Computed values

Compound, Symmetry, Case, Functional, Median mean free path (MFP) of heat-conducting phonons [nm], Median group velocity of heat-carrying phonons [km s⁻¹], τ_median of heat-conducting phonons [ps]
CaIn2S4, Cccm, at 300 K, r2SCAN meta-GGA, 12, 2.1, 5.4
monoclinic iridium pernitride, P2_1/c, at 600 kelvin, r2SCAN meta-GGA, 110, 3.6, 26
rhombohedral Li4Ta3NbO12, R3, at 600 kelvin, r2SCAN meta-GGA, 9.6, 3.1, 2.8
Cu2MnGeSe4, Pmn21, at 300 K, r2SCAN meta-GGA, 130, 1.9, 46
orthorhombic Ba3NbAs3O, Pnma, at 600 kelvin, r2SCAN+rVV10, 11, 1.7, 5.5
monoclinic Cu4FeGe2S7, C2, at 300 kelvin, r2SCAN meta-GGA, 170, 2.9, 57
HoAuSn, F-43m, at 300 K, r2SCAN meta-GGA, 48, 1.9, 24
La3BeInS7, P63, at 300 K, r2SCAN meta-GGA, 58, 2.4, 16
orthorhombic Ni2NbBO6, Pnma, at 600 kelvin, r2SCAN+U, 31, 3.7, 6.4
orthorhombic Ba2Nb2O7, Cmc2_1, at 300 kelvin, r2SCAN meta-GGA, 5.2, 2.4, 2.9
Rb2Li2GeO4, P-1, at 300 K, r2SCAN meta-GGA, 14, 2.4, 5.5
cubic RbSm3F10, Fm-3m, at 300 kelvin, r2SCAN meta-GGA, 47, 2.4, 12